DFT results

r2SCAN+rVV10 gives Au3Bi5Sb in P31m a density ρ of 11.84 g/cm^3, a formation energy with respect to competing phases of 18 meV per atom, a cohesive energy of 2.99 eV atom⁻¹ and a DOS at the Fermi level of 0.47 per eV per atom.